Simulation summary

Q: What does DFT-r2SCAN give for In$_{4}$PdPtSr$_{2}$ in No. 38?
A: The interband ε2 (0.5 eV) is 44, the interband ε2 (0.75 eV) is 32, the interband ε2 (1 eV) is 30, the interband ε2 (1.25 eV) is 28, the interband ε2 (1.5 eV) is 18 and the interband ε2 (2 eV) is 15.

Task: estimate the DFT-r2SCAN result for Hf$_{2}$NbOZr in No. 123.
Answer: interband ε2 (3 eV) 14 and interband ε2 (5 eV) 8.6

Q: What does r2SCAN+U+rVV10 give for TlCrBr3 in Pm-3m?
A: The interband ε2 (0.5 eV) is 4.0, the interband ε2 (0.75 eV) is 8.3, the interband ε2 (1 eV) is 3.8, the interband ε2 (1.25 eV) is 0.94, the interband ε2 (1.5 eV) is 0.34 and the interband ε2 (2 eV) is 0.14.

Task: estimate the DFT-r2SCAN result for FIrLaP in No. 129.
Answer: interband ε2 (3 eV) 17 and interband ε2 (5 eV) 7.0

Task: estimate the DFT-r2SCAN result for Ag5In2Sn in I4/mmm.
Answer: interband ε2 (0.5 eV) 110, interband ε2 (0.75 eV) 47, interband ε2 (1 eV) 42, interband ε2 (1.25 eV) 33, interband ε2 (1.5 eV) 27 and interband ε2 (2 eV) 18

Task: estimate the DFT-r2SCAN result for Mg$_{3}$Si$_{4}$Sr$_{2}$ in No. 12.
Answer: interband ε2 (0.5 eV) 24, interband ε2 (0.75 eV) 18, interband ε2 (1 eV) 13, interband ε2 (1.25 eV) 13, interband ε2 (1.5 eV) 12 and interband ε2 (2 eV) 14

Q: What does DFT-r2SCAN give for Al$_{8}$Rh$_{2}$Ti in No. 71?
A: The interband ε2 (3 eV) is 20 and the interband ε2 (5 eV) is 14.

Q: What does DFT-r2SCAN give for ThAm2O6 in P-3m1?
A: The interband ε2 (0.5 eV) is 13, the interband ε2 (0.75 eV) is 8.0, the interband ε2 (1 eV) is 1.9, the interband ε2 (1.25 eV) is 3.1, the interband ε2 (1.5 eV) is 2.8 and the interband ε2 (2 eV) is 0.89.